KCaZnBr5 (space group C2/c) by r2SCAN+rVV10 → electron DOS effective mass 0.41 m0, 300 K effective density of conduction-band states NC 6.6e+18 cm⁻³, energy separation between the two lowest conduction bands 0.72 eV, hole eff. mass 2.6 m0, hole DOS mass mdh 2.5 m0, effective density of states in the valence band at 300 K 1e+20 cm⁻³
C16H30N2O4 (space group C2) by r2SCAN+rVV10 → electron DOS effective mass 1.7 m0, 300 K effective density of conduction-band states NC 5.5e+19 cm⁻³, energy separation between the two lowest conduction bands 0.34 eV, hole eff. mass 21 m0, hole DOS mass mdh 12 m0, effective density of states in the valence band at 300 K 1e+21 cm⁻³
KNdSiSe4 (space group P21) by r2SCAN+rVV10 → electron DOS effective mass 2.1 m0, 300 K effective density of conduction-band states NC 7.9e+19 cm⁻³, energy separation between the two lowest conduction bands 0.41 eV, hole eff. mass 0.84 m0, hole DOS mass mdh 2.3 m0, effective density of states in the valence band at 300 K 8.5e+19 cm⁻³
C18H14BrNO2S (space group P-1) by r2SCAN+rVV10 → electron DOS effective mass 11 m0, 300 K effective density of conduction-band states NC 8.8e+20 cm⁻³, energy separation between the two lowest conduction bands 0.00 eV, hole eff. mass 26 m0, hole DOS mass mdh 14 m0, effective density of states in the valence band at 300 K 1.4e+21 cm⁻³
C7H7Cl2NO2S (space group P-1) by r2SCAN+rVV10 → electron DOS effective mass 2.4 m0, 300 K effective density of conduction-band states NC 9.5e+19 cm⁻³, energy separation between the two lowest conduction bands 0.09 eV, hole eff. mass 8.9 m0, hole DOS mass mdh 9.3 m0, effective density of states in the valence band at 300 K 7.1e+20 cm⁻³
K3SmAs2S8 (space group C2/c) by r2SCAN+rVV10 → electron DOS effective mass 0.94 m0, 300 K effective density of conduction-band states NC 2.3e+19 cm⁻³, energy separation between the two lowest conduction bands 0.35 eV, hole eff. mass 1.4 m0, hole DOS mass mdh 1.5 m0, effective density of states in the valence band at 300 K 4.7e+19 cm⁻³
Cs3FeS3 (space group Cmce) by r2SCAN+rVV10 → electron DOS effective mass 12 m0, 300 K effective density of conduction-band states NC 1.1e+21 cm⁻³, separation between the lowest conduction band and the next one of the same spin 0.00 eV, hole eff. mass 12 m0, hole DOS mass mdh 8.1 m0, effective density of states in the valence band at 300 K 5.8e+20 cm⁻³
CeGdO2I2 (space group P4mm) by r2SCAN+rVV10 → electron DOS effective mass 3.9 m0, 300 K effective density of conduction-band states NC 1.9e+20 cm⁻³, separation between the lowest conduction band and the next one of the same spin 0.20 eV, hole DOS mass mdh 23 m0, effective density of states in the valence band at 300 K 2.8e+21 cm⁻³, energy offset ΔE to the next same-spin valence band 2.30 eV
MgSb (space group Pbca) by r2SCAN+rVV10 → electron DOS effective mass 1.4 m0, 300 K effective density of conduction-band states NC 4.2e+19 cm⁻³, energy separation between the two lowest conduction bands 0.18 eV, hole eff. mass 0.57 m0, hole DOS mass mdh 1.1 m0, effective density of states in the valence band at 300 K 3e+19 cm⁻³
Pr2GeI2 (space group P-3m1) by r2SCAN+rVV10 → electron DOS effective mass 1.0 m0, 300 K effective density of conduction-band states NC 2.6e+19 cm⁻³, energy separation between the two lowest conduction bands 2.43 eV, hole eff. mass 1.1 m0, hole DOS mass mdh 2.1 m0, effective density of states in the valence band at 300 K 7.5e+19 cm⁻³
SrCa3Mn3TiO12 (space group Amm2) by r2SCAN+U → electron DOS effective mass 1.2 m0, 300 K effective density of conduction-band states NC 3.4e+19 cm⁻³, separation between the lowest conduction band and the next one of the same spin 0.03 eV, hole eff. mass 1.8 m0, hole DOS mass mdh 4.7 m0, effective density of states in the valence band at 300 K 2.6e+20 cm⁻³
TlMgBr2Cl (space group P4/mmm) by r2SCAN+rVV10 → electron DOS effective mass 0.34 m0, 300 K effective density of conduction-band states NC 5e+18 cm⁻³, energy separation between the two lowest conduction bands 1.36 eV, hole eff. mass 1.2 m0, hole DOS mass mdh 4.1 m0, effective density of states in the valence band at 300 K 2e+20 cm⁻³
Cu2CoGeSe4 (space group I-4) by r2SCAN meta-GGA → electron DOS effective mass 0.63 m0, 300 K effective density of conduction-band states NC 1.3e+19 cm⁻³, separation between the lowest conduction band and the next one of the same spin 0.35 eV, hole eff. mass 0.70 m0, hole DOS mass mdh 0.81 m0, effective density of states in the valence band at 300 K 1.8e+19 cm⁻³
Mn2Sb2O7 (space group P3121) by r2SCAN+U → electron DOS effective mass 0.19 m0, 300 K effective density of conduction-band states NC 2.1e+18 cm⁻³, separation between the lowest conduction band and the next one of the same spin 0.64 eV, energy of the opposite-spin conduction band minimum above the CBM 0.08 eV, hole eff. mass 4.6 m0, hole DOS mass mdh 4.5 m0
Bi2NiHfO6 (space group P21/c) by r2SCAN+U → electron DOS effective mass 1.2 m0, 300 K effective density of conduction-band states NC 3.4e+19 cm⁻³, separation between the lowest conduction band and the next one of the same spin 0.01 eV, hole eff. mass 1.8 m0, hole DOS mass mdh 1.9 m0, effective density of states in the valence band at 300 K 6.8e+19 cm⁻³
cubic Rb2MnF6 by r2SCAN+U → electron DOS effective mass 5.0 m0, 300 K effective density of conduction-band states NC 2.8e+20 cm⁻³, separation between the lowest conduction band and the next one of the same spin 0.12 eV, energy of the opposite-spin conduction band minimum above the CBM 0.69 eV, hole eff. mass 39 m0, hole DOS mass mdh 35 m0
Gd3InS6 (space group Pnnm) by r2SCAN meta-GGA → electron DOS effective mass 0.82 m0, 300 K effective density of conduction-band states NC 1.9e+19 cm⁻³, separation between the lowest conduction band and the next one of the same spin 0.00 eV, hole eff. mass 1.6 m0, hole DOS mass mdh 2.7 m0, effective density of states in the valence band at 300 K 1.1e+20 cm⁻³
Ba10LaBi9O30 (space group P-1) by r2SCAN meta-GGA → electron DOS effective mass 1.4 m0, 300 K effective density of conduction-band states NC 4e+19 cm⁻³, energy separation between the two lowest conduction bands 0.16 eV, hole eff. mass 0.88 m0, hole DOS mass mdh 1.8 m0, effective density of states in the valence band at 300 K 5.8e+19 cm⁻³
K2Na3TlBr6 (space group C2/m) by r2SCAN+rVV10 → electron DOS effective mass 1.9 m0, 300 K effective density of conduction-band states NC 6.6e+19 cm⁻³, energy separation between the two lowest conduction bands 0.76 eV, hole eff. mass 1.5 m0, hole DOS mass mdh 2.4 m0, effective density of states in the valence band at 300 K 9.2e+19 cm⁻³
NiSb2O6 (space group P321) by r2SCAN+U → electron DOS effective mass 0.19 m0, 300 K effective density of conduction-band states NC 2.1e+18 cm⁻³, separation between the lowest conduction band and the next one of the same spin 3.06 eV, energy of the opposite-spin conduction band minimum above the CBM 0.02 eV, hole eff. mass 11 m0, hole DOS mass mdh 9.1 m0
K2ZrS3 (space group Cmcm) by r2SCAN+rVV10 → electron DOS effective mass 1.2 m0, 300 K effective density of conduction-band states NC 3.4e+19 cm⁻³, energy separation between the two lowest conduction bands 1.08 eV, hole eff. mass 0.88 m0, hole DOS mass mdh 1.6 m0, effective density of states in the valence band at 300 K 5.2e+19 cm⁻³
LiBaMoN3 (space group Cmcm) by r2SCAN meta-GGA → electron DOS effective mass 0.54 m0, 300 K effective density of conduction-band states NC 1e+19 cm⁻³, energy separation between the two lowest conduction bands 1.52 eV, hole eff. mass 0.82 m0, hole DOS mass mdh 2.0 m0, effective density of states in the valence band at 300 K 7.2e+19 cm⁻³
AgInO(SeO4) (space group C2/c) by r2SCAN meta-GGA → electron DOS effective mass 0.35 m0, 300 K effective density of conduction-band states NC 5.1e+18 cm⁻³, energy separation between the two lowest conduction bands 2.06 eV, hole eff. mass 4.1 m0, hole DOS mass mdh 3.8 m0, effective density of states in the valence band at 300 K 1.9e+20 cm⁻³
Sn3O4 (space group Pbam) by r2SCAN meta-GGA → electron DOS effective mass 1.4 m0, 300 K effective density of conduction-band states NC 4e+19 cm⁻³, energy separation between the two lowest conduction bands 0.00 eV, hole eff. mass 0.89 m0, hole DOS mass mdh 1.4 m0, effective density of states in the valence band at 300 K 4.4e+19 cm⁻³
Ce6CrSi2S14 (space group P1) by r2SCAN meta-GGA → electron DOS effective mass 5.6 m0, 300 K effective density of conduction-band states NC 3.3e+20 cm⁻³, separation between the lowest conduction band and the next one of the same spin 0.01 eV, energy of the opposite-spin conduction band minimum above the CBM 0.31 eV, hole eff. mass 8.9 m0, hole DOS mass mdh 3.4 m0
Ba3Ca2(PO4)3F (space group P63/m) by r2SCAN meta-GGA → electron DOS effective mass 0.53 m0, 300 K effective density of conduction-band states NC 9.7e+18 cm⁻³, energy separation between the two lowest conduction bands 0.96 eV, hole eff. mass 8.0 m0, hole DOS mass mdh 12 m0, effective density of states in the valence band at 300 K 1.1e+21 cm⁻³
C8H8Cu3Na2O16 (space group P-1) by r2SCAN+rVV10 → electron DOS effective mass 16 m0, 300 K effective density of conduction-band states NC 1.6e+21 cm⁻³, separation between the lowest conduction band and the next one of the same spin 0.00 eV, hole DOS mass mdh 15 m0, effective density of states in the valence band at 300 K 1.5e+21 cm⁻³, energy offset ΔE to the next same-spin valence band 0.05 eV
Fe2TiCl8 (space group C2/m) by r2SCAN+U+rVV10 → electron DOS effective mass 8.8 m0, 300 K effective density of conduction-band states NC 6.6e+20 cm⁻³, separation between the lowest conduction band and the next one of the same spin 0.00 eV, hole eff. mass 14 m0, hole DOS mass mdh 12 m0, effective density of states in the valence band at 300 K 1e+21 cm⁻³
C7H12ClO6P (space group P-1) by r2SCAN+rVV10 → electron DOS effective mass 7.4 m0, 300 K effective density of conduction-band states NC 5e+20 cm⁻³, energy separation between the two lowest conduction bands 0.25 eV, hole eff. mass 23 m0, hole DOS mass mdh 14 m0, effective density of states in the valence band at 300 K 1.3e+21 cm⁻³
K2B4O7 (space group P-1) by r2SCAN meta-GGA → electron DOS effective mass 0.63 m0, 300 K effective density of conduction-band states NC 1.3e+19 cm⁻³, energy separation between the two lowest conduction bands 0.85 eV, hole eff. mass 13 m0, hole DOS mass mdh 14 m0, effective density of states in the valence band at 300 K 1.4e+21 cm⁻³
C14H28Cu2O20 (space group P-1) by r2SCAN+rVV10 → electron DOS effective mass 6.0 m0, 300 K effective density of conduction-band states NC 3.6e+20 cm⁻³, separation between the lowest conduction band and the next one of the same spin 0.03 eV, energy of the opposite-spin conduction band minimum above the CBM 1.24 eV, hole eff. mass 7.3 m0, hole DOS mass mdh 7.2 m0
MnTi(BO3)2 (space group R-3) by r2SCAN+U → electron DOS effective mass 22 m0, 300 K effective density of conduction-band states NC 2.6e+21 cm⁻³, separation between the lowest conduction band and the next one of the same spin 0.00 eV, hole eff. mass 3.0 m0, hole DOS mass mdh 4.1 m0, effective density of states in the valence band at 300 K 2.1e+20 cm⁻³